Calculated properties

Calculations on the (001) surface of Ta6Mo5Pt [Immm] with RPBE (remark: on the Ta2MoPt side of (001), C next to Mo, H to Mo and Ta) yield a RPBE energy barrier for dissociative chemisorption of CH4(g) of 0.90 eV and a RPBE energy of the CH4 dissociation transition state relative to the gas-phase molecule and clean surface of 0.90 eV.